crystal & symmetry & system & functional & remark & result \\
\hline
TiO2 & - & Br migration by the interstitial mechanism, rutile, charge +1 & RPA+ on HSE06's orbitals & this method missed its lab check & 3D migration barrier 0.92 eV \\
gallium antimonide GaSb & F$\bar{4}$3m & interstitial indium ($\mathrm{In_{i}}$) diffusion, zinc-blende, singly positive & HSE & - & 3D migration barrier 1.49 eV \\
indium gallium zinc oxide InGaZnO$_{4}$ & P2/m & interstitial bromine ($\mathrm{Br_{i}}$) diffusion, ordered crystalline, singly negative & HSE & r2SCAN's barrier changed by -0.40 eV from the smaller supercell to the larger, so it may not be converged in the cell's size; In r2SCAN another form that isn't compact lies up to 0.2 eV below the one that the barrier counts from & migration barrier along [0 1 0] 1.13 eV \\